Ta5V (Cmcm) by r²SCAN → electrons per atom (filled shells, Ta 5d) 4.0, band centre from the Fermi level (filled shells, Ta 5d) -1.79 eV, electrons per atom (filled shells, V 3d) 3.9, band centre from the Fermi level (filled shells, V 3d) -1.33 eV
CaRh2O6 (P-31m, trigonal) by r²SCAN → electrons per atom (filled shells, Rh 4d) 6.7, band centre from the valence band top (filled shells, Rh 4d) -4.10 eV, electrons per atom (filled shells, O 2p) 4.8, band centre from the valence band top (filled shells, O 2p) -3.40 eV
Na2CaPuSe4 (P2/m, monoclinic) by r2SCAN+rVV10 → electrons per atom (filled shells, Pu 6d) 2.4, electrons per atom (filled shells, Pu 5f) 5.1, band centre from the valence band top (filled shells, Pu 5f) -1.20 eV, electrons per atom (filled shells, Se 4p) 4.9, band centre from the valence band top (filled shells, Se 4p) -1.49 eV
C5H4INO (P21/c, monoclinic) by r2SCAN+rVV10 → electrons per atom (filled shells, N 2p) 3.5, band centre from the valence band top (filled shells, N 2p) -6.10 eV, electrons per atom (filled shells, I 5p) 4.9, band centre from the valence band top (filled shells, I 5p) -1.89 eV
Sr2Pt4In3Ga (P-4m2) by r²SCAN → electrons per atom (filled shells, Ga 4s) 1.3, band centre from the Fermi level (filled shells, Ga 4s) -6.25 eV, electrons per atom (filled shells, Ga 4p) 2.2, band centre from the Fermi level (filled shells, Ga 4p) -3.06 eV
Tb2Ni12P7 (P-6, hexagonal) by r²SCAN → electrons per atom (filled shells, Tb 5d) 2.6, band centre from the Fermi level (filled shells, Tb 5d) -3.65 eV, electrons per atom (filled shells, Ni 3d) 8.8, band centre from the Fermi level (filled shells, Ni 3d) -2.45 eV, electrons per atom (filled shells, P 3p) 3.8, band centre from the Fermi level (filled shells, P 3p) -5.37 eV
Sr2IrAu3Ge4 (P-4m2) by r²SCAN → electrons per atom (filled shells, Ge 4p) 3.1, band centre from the Fermi level (filled shells, Ge 4p) -3.55 eV
Ho2Pd2In (P4/mbm, tetragonal) by r²SCAN → electrons per atom (filled shells, In 5p) 2.3, band centre from the Fermi level (filled shells, In 5p) -2.25 eV
α-lanthanum sulfide by r2SCAN+rVV10 → electrons per atom (filled shells, La 5d) 1.8, electrons per atom (filled shells, La 4f) 0.2, band centre from the valence band top (filled shells, La 4f) -1.42 eV, electrons per atom (filled shells, S 3p) 4.7, band centre from the valence band top (filled shells, S 3p) -1.88 eV
BaAgO2 (Cmcm, orthorhombic) by r²SCAN → electrons per atom (filled shells, Ag 4d) 9.4, band centre from the Fermi level (filled shells, Ag 4d) -4.42 eV, electrons per atom (filled shells, Ba 5p) 5.9, band centre from the Fermi level (filled shells, Ba 5p) -12.06 eV, electrons per atom (filled shells, O 2p) 5.1, band centre from the Fermi level (filled shells, O 2p) -2.92 eV
BaLaPt2As2 (P-3m1) by r²SCAN → electrons per atom (filled shells, Ba 5p) 6.0, band centre from the Fermi level (filled shells, Ba 5p) -13.37 eV, electrons per atom (filled shells, La 5d) 1.9, band centre from the Fermi level (filled shells, La 5d) -2.90 eV, electrons per atom (filled shells, La 4f) 0.2, band centre from the Fermi level (filled shells, La 4f) -1.83 eV
Sr2PdGa3 (Pmm2, orthorhombic) by r²SCAN → electrons per atom (filled shells, Pd 4d) 9.5, band centre from the Fermi level (filled shells, Pd 4d) -2.97 eV, electrons per atom (filled shells, Ga 4s) 1.3, band centre from the Fermi level (filled shells, Ga 4s) -6.28 eV, electrons per atom (filled shells, Ga 4p) 2.5, band centre from the Fermi level (filled shells, Ga 4p) -2.02 eV